- orthorhombic Y3RuPt2In2Sn [Amm2, No. 38]: r²SCAN In 5s orbital occupancy per atom 1.1, occupied In 5s band centre relative to E_F -5.95 eV, In 5p orbital occupancy per atom 2.2, occupied In 5p band centre relative to E_F -2.55 eV, Sn 5s orbital occupancy per atom 1.3, occupied Sn 5s band centre relative to E_F -7.91 eV
- tetragonal ScNi6B4 [I-42m, No. 121]: r²SCAN closest B–B contact distance 1.79 Å, nearest-neighbour Ni–B distance 2.02 Å, nearest-neighbour Sc–Ni distance 2.59 Å
- (10-11)-oriented trigonal La2Pd12Si7 surface [P-3, No. 147]: r²SCAN surface energy γ 1.42 J/m²
- orthorhombic Mg5Pd6In [Immm, No. 71]: r²SCAN EFG V_zz (In) 0.35 ×10²¹ V/m², In quadrupolar asymmetry parameter η_Q 0.77, magnitude of the In quadrupole coupling constant 6.49 MHz, highest pure quadrupole resonance frequency of indium 1.03 MHz
- rhombohedral Zn3BeS4 [R3m, No. 160], p-type conduction: HSE06 + SOC maximum S²σ/τ at 600 K for abs(S) ≥ 100 μV/K 22 ×10¹⁰ W/(m K² s)
- tetragonal Nb4ZnGa [P4/mcc, No. 124]: r²SCAN average Bader volume of Nb 17.2 Å3, average Bader volume of Zn 15.6 Å3, average Bader volume of Ga 16.9 Å3
- Pd2AgS [P21/c]: r²SCAN resistivity × MFP, worst axis 23.5 ×10⁻¹⁶ Ω m²
- tetragonal BaCu2Sb3 [I4/mmm, No. 139]: r²SCAN+rVV10 average Bader volume of Ba 25.6 Å3, average Bader volume of Cu 16.4 Å3, average Bader volume of Sb 29.8 Å3
- TeS2 [R-3m], -3% biaxial strain in the (0001) plane: PET-OMAD-S+D3(BJ) (machine-learned potential) (remark: doubtful: it relaxed to a cell whose proportions differ from the given one's by over 8%) lowest optical-branch frequency at the BZ center (negative for an imaginary mode) 127.3 1/cm
- cubic Ti3Zn [Pm-3m, No. 221]: r²SCAN largest atomic magnetic moment 0.61 μ_B, μ_0M_s 0.00 T, Fermi-level spin polarization magnitude 0.00 %, E(lowest non-FM order) − E(FM) -14 meV per magnetic atom
- hexagonal HoIr3B2 [P6/mmm, No. 191]: r²SCAN Ho 5d orbital occupancy per atom 2.1, occupied Ho 5d band centre relative to E_F -3.35 eV, Ir 5d orbital occupancy per atom 7.8, occupied Ir 5d band centre relative to E_F -3.77 eV, B 2p orbital occupancy per atom 2.5, occupied B 2p band centre relative to E_F -5.14 eV
- monoclinic Li3Al2CrO6 [C2/m, No. 12]: r²SCAN+U atomic volume 8.3 Å³ per atom